formula	symmetry	functional	remark	result
ZrZn3	P63/mmc	PET-MAD-S 1.6 (machine-learned potential)	-	volume of the conventional unit cell (Z = 2) 127.5 Å³; volume per atom 15.93 Å³
Ni3Au	Pm-3m	EAM (force field)	-	unit cell volume 49.50 Å³; number of formula units Z 1; volume per atom 12.37 Å³
Se	C2/m, no. 12	PBE+D3	-	volume of the conventional unit cell 135.8 Å³; number of atoms in the cell 6; volume per atom 22.63 Å³
Ca2CuS3	Immm	HSE12	-	unit cell volume (Z = 2) 251.9 Å³; volume per atom 20.99 Å³
Hg3ZnTe4	Pm, no. 6	r2SCAN	-	volume of the conventional unit cell 269.4 Å³; number of formula units Z 1
ScPt6Zn5	Cmmm, no. 65	r2SCAN	-	cell volume V (24 atoms) 351.4 Å³
ordered Mg0.6Cd0.4Se	I-4m2, no. 119	SCAN	-	unit cell volume 541.4 Å³; number of atoms in the cell 20; volume per atom 27.07 Å³
CuAl6	C2/m, no. 12	EAM (force field)	-	unit cell volume (Z = 2) 223.9 Å³
CaLaIn4	F-43m, no. 216	r2SCAN	-	cell volume V 650.8 Å³; number of atoms in the cell 24
ZnMoO4	C2/c, no. 15	HSE06	-	conventional cell volume 281.6 Å³; number of formula units Z 4
YTa3N6	P21/m, no. 11	r2SCAN	-	conventional cell volume 227.0 Å³; number of atoms in the cell 20
CdCl2	P-4m2, no. 115	MACE-MPA-0+D3(BJ) (machine-learned potential)	-	cell volume V (Z = 1) 87.84 Å³
Ni3CdO7	R-3	r2SCAN	-	cell volume V (hexagonal axes) 744.2 Å³; number of formula units Z 6
RhPt2Ga2	P-3m1, no. 164	AM05	-	volume of the conventional unit cell (Z = 1) 75.90 Å³
In4BP3Sb2	Cm	PBEsol+D3(BJ)	-	cell volume V 491.5 Å³; number of atoms in the cell 20
Li2TlAsSeS3	Cm, no. 8	PBEsol	-	cell volume V (16 atoms) 356.4 Å³
Mo4Se7S	R3m, no. 160	GFN1-xTB (tight binding)	doubtful: it relaxed to a cell whose proportions differ from the given one's by over 8%	unit cell volume (hexagonal axes) 713.2 Å³; number of formula units Z 3; volume per atom 19.81 Å³
BaCaTi2O6	P4/mmm	PBE	-	conventional cell volume (10 atoms) 124.2 Å³
HfSn3O8	Cmmm, no. 65	PBEsol	-	volume of the unit cell 260.7 Å³; number of atoms in the cell 24
Cu3Au-type CrPt3	-	PBEsol	-	unit cell volume 57.50 Å³; number of atoms in the cell 4; volume per atom 14.38 Å³
TiTaMoRh	F-43m, no. 216	PBEsol	-	cell volume (16 atoms) 245.1 Å³
ordered In0.5Ga0.5AlO3	Cm, no. 8	PET-OMat-S (machine-learned potential)	doubtful: it relaxed to a cell whose proportions differ from the given one's by over 8%	cell volume V (20 atoms) 219.1 Å³; volume per atom 10.96 Å³
ScCu4Sn	F-43m, no. 216	r2SCAN	-	unit cell volume (24 atoms) 350.4 Å³
TiMoSn	Cmcm, no. 63	r2SCAN	-	cell volume V 210.6 Å³; number of formula units Z 4